DFT results

When a-Si0.56Zr0.24Al0.2O1.629N0.181 is calculated with r²SCAN+rVV10 (remark: a learned potential made the glass), the harmonic lattice specific heat CV at 100 K is 0.219 J g⁻¹ K⁻¹, the harmonic lattice specific heat CV at 150 K is 0.351 J g⁻¹ K⁻¹, the harmonic lattice specific heat CV at 200 K is 0.460 J g⁻¹ K⁻¹, the harmonic lattice specific heat CV at 250 K is 0.550 J g⁻¹ K⁻¹, the harmonic lattice specific heat CV at 300 K is 0.623 J g⁻¹ K⁻¹ and the harmonic lattice specific heat CV at 400 K is 0.729 J g⁻¹ K⁻¹.
When valence-band holes in silver gallium telluride (space group P-4m2) is calculated with r²SCAN+SOC (remark: The undoped crystal's own electrons and holes change the coefficient by 10 μV/K or more up to 10¹⁹ per cm³ at 300 K, up to 10¹⁹ at 600 K and up to 10²⁰ at 900 K, and the second set's often at heavier doping and lower temperature too. Those values, of which some even have their sign reversed, hang on the gap, and on giving electrons and holes the same relaxation time. r2SCAN usually makes a gap too narrow. HSE06 gives these bands a gap of 0.31 eV), the maximum power factor per unit relaxation time (PF/τ) for Seebeck magnitudes ≥ 100 μV/K at 300 K is 5.4 ×10¹⁰ W/(m K² s) and the maximum power factor per unit relaxation time (PF/τ) for Seebeck magnitudes ≥ 100 μV/K at 600 K is 22 ×10¹⁰ W/(m K² s).
When Yb2(C2O4)(HPO3)2·4H2O (space group P-1) is calculated with r2SCAN, the hole mass 21° off [1−10] is 3.4 m₀, the hole mass 20° off [111] is 7.7 m₀ and the hole mass 18° off [01−1] is 24 m₀.
We ran r²SCAN+U+rVV10 on vanadyl molybdate (space group P4/n) (temp. 300 K) and found that its median group velocity of heat-carrying phonons along the direction of highest thermal conductivity is 2.3 km s⁻¹ and its median lifetime of heat-carrying phonons along the direction of highest thermal conductivity is 10 ps.
When NaGeSbO5 (space group C2/c) is calculated with r²SCAN+rVV10, the κL along a at 300 K (BTE, r2SCAN) is 3.44 W m-1 K-1, the lattice thermal conductivity along the b axis at 300 K (BTE, r2SCAN) is 2.85 W m-1 K-1, the κph ∥ c (300 K, BTE, r2SCAN) is 3.90 W m-1 K-1, the Λ50 at 300 K (phonon BTE, r2SCAN) is 15.7 nm, the average lattice thermal conductivity κL at 300 K without isotope scattering (Boltzmann transport equation, r2SCAN) is 3.57 W m-1 K-1 and the 4-phonon to total scattering rate ratio for heat-carrying modes (phonon BTE, r2SCAN, 300 K) is 23.1 %.
When amorphous 61.9SiO2–27.6MgO–10.5Sc2O3 (mol%) is calculated with HSE06 (remark: a learned potential made the glass), the computed band gap including tail states is 5.772 eV.
We ran r2SCAN on Ba2YAlS5 (space group Cmc2_1) and found that its refractive index for light polarized along the a axis is 2.247, its refractive index nb (E ∥ b) is 2.190 and its n (E ∥ c) is 2.170.
We ran r2SCAN on V4Cr3 (space group Cm) and found that its density ρ is 6.73 g cm⁻³.
We ran r2SCAN on YMgCo (space group C2/m) and found that its minimum Co–Co interatomic distance is 2.23 angstrom, its closest Mg–Co contact distance is 2.65 angstrom and its closest Y–Co contact distance is 2.85 angstrom.
When Ni2AuSn (space group Fm-3m) is calculated with PET-OMAD-S (machine-learned potential), the min. optical phonon freq. at Γ (imag. as negative) is 138.1 cm⁻¹.
When iridarsenite (iridium diarsenide) is calculated with optB86b-vdW, the formation enthalpy is -0.5 eV per atom.
We ran r²SCAN and HSE06 on SrAgF5 (space group C2/c) and found that its optical permittivity ε_opt is 3.42, its ionic dielectric constant is 3.94, its refraction index is 1.85, its birefringence δ is 0.465, its R (below Eg) is 0.089 and its electronic polarizability volume is 13.0 Å³ per formula unit.